Simulation summary

compound, symmetry, case, theory, remark, result
CaAl2Sb2, R-3m, -, DFT (PBEsol), -, lowest zone-centre optic mode frequency (negative when imaginary) 66.17 cm⁻¹
FeIr4Al5, P4/mmm, -, DFT (r2SCAN), -, CIELAB lightness 73; CIELAB a* -1; color parameter b* 5; CIELAB chroma 5
CeB4O6(OH)2Cl, Cc, -, hybrid DFT (HSE06), -, calculated E_g 4.78 eV
LaPdIrO6, P-31c, -, DFT (r2SCAN), -, average net Bader charge per La atom 2.29 e; average net Bader charge per Pd atom 1.51 e; average net Bader charge per Ir atom 2.08 e; average net Bader charge per O atom -0.98 e
Cu(111) on a LiYF4(112) (scheelite structure) substrate, -, -, r²SCAN+rVV10, this method failed a lab check: a work of adhesion's change between two substrates, interface separation energy 0.44 J/m^2; work of adhesion (capped at twice the metal surface energy) 0.44 J/m^2; contact angle θ 140 degrees
Cs4IO5, I4, -, r²SCAN+rVV10, -, net spin moment with SOC 1.00 μB per formula unit
BiAlIrO6, P-31c, -, DFT (r2SCAN), -, largest spin magnetic moment in an atom-centered sphere 1.01 μB
ordered Cs0.5K0.5Fe2S3, Amm2, -, hybrid DFT (HSE06), -, calculated smallest direct gap 2.48 eV
a-HfO2–Ru3Zr interface, -, -, DFT (r2SCAN), a learned potential made the glass; this method failed a lab check: effective work function on HfO₂, effective work function 3.974 eV
Sc2CoNiGa10, P4/mmm, -, DFT (r2SCAN), -, Sc-3d N(E_F) per eV per Sc atom 0.38; Co-3d N(E_F) per eV per Co atom 0.53; Ni-3d N(E_F) per eV per Ni atom 0.27; Ga-4s N(E_F) per eV per Ga atom 0.038; Ga-4p N(E_F) per eV per Ga atom 0.15
Ba7HfN6, Pbcn, -, DFT (r2SCAN), -, energy above the convex hull 33 meV atom⁻¹; atomization energy per atom 4.39 eV/atom; mass density 6.25 g/cc; heat of formation with spin-orbit effects included -0.870 eV/atom
ZrTiSnSe6, P3m1, +1% uniaxial deformation along [0001], HSE06+D3, -, mean strain normal to the load axis -0.027 %
SnTaS2, P63/mmc, -, "r²SCAN, with independent particles", -, extinction coefficient k of the film at 248 nm 1.59; film RI at 248 nm 2.72
Ag2MnSnSe4, Pmn21, -, r²SCAN+rVV10, -, centroid of the Ag-projected phonon DOS 74 cm⁻¹; centroid of the Mn-projected phonon DOS 157 cm⁻¹; centroid of the Sn-projected phonon DOS 139 cm⁻¹; centroid of the Se-projected phonon DOS 143 cm⁻¹
ErPdGa, Pnma, -, DFT (r2SCAN), -, average QTAIM atomic volume of Er 15.9 Å^3; average QTAIM atomic volume of Pd 23.3 Å^3; average QTAIM atomic volume of Ga 17.8 Å^3
C20H13ClS, P-1, -, r²SCAN+rVV10, -, elastic tensor component C24 1.0 GPa; elastic tensor component C25 1.8 GPa; elastic tensor component C26 -2.4 GPa; elastic tensor component C34 -0.1 GPa; elastic tensor component C35 -5.0 GPa; elastic tensor component C36 2.3 GPa
Sc2Ti2C3, C2/m, -, DFT (r2SCAN), -, interband part of Im ε(ω) at a photon energy of 3 eV 10; interband part of Im ε(ω) at a photon energy of 5 eV 8.9
(10-10) Sr24Hf5TiO36 surface, P-3, -, DFT (r2SCAN), -, specific surface energy 1.04 J/m^2
(2-1-14) trigonal chromium(III) sulfide surface, -, "outermost layer 3 S, subsurface 4 Cr", DFT (r2SCAN), -, specific surface energy 0.80 J/m^2
K4YPu3O12, P-1, -, r²SCAN+U, -, average QTAIM atomic volume of K 18.2 Å^3; average QTAIM atomic volume of Y 12.6 Å^3; average QTAIM atomic volume of Pu 14.0 Å^3; average QTAIM atomic volume of O 15.1 Å^3
Ba2SrZn2, P-3m1, -, r²SCAN+D4, -, volume 37.7 Å³ per atom
Cd2O(OH)2, P-3m1, -, r²SCAN+rVV10, -, formation enthalpy -1.19 eV/atom
ordered CdTe0.75Se0.25, R3m, point defect V(Se), r²SCAN+rVV10 with HSE06 band edges, further charges may be stable, 0–0 transition energy for electron capture starting from charge state +1 0.95 eV; avg. phonon energy (e⁻ capture at q = +1) 11 meV; classical barrier for nonradiative electron capture in the +1 charge state 0.03 eV
C14H32Br6P2Se, P-1, -, r²SCAN+rVV10, -, elastic tensor component C44 5.7 GPa; elastic tensor component C55 5.0 GPa; elastic tensor component C66 5.0 GPa; elastic tensor component C14 0.1 GPa; elastic tensor component C15 0.3 GPa; elastic tensor component C16 4.0 GPa